Computed values

crystal & symmetry & system & functional & surface energy [J/m^2] \\
\hline
MgSiO3 & C2/m & (001) surface, 11.0 Å film & DFT (PBEsol) & 1.6 \\
(010)-oriented monoclinic gallium(III) sulfide surface & Cc, monoclinic & film 6.6 angstroms in thickness & DFT (PBE) & 0.4 \\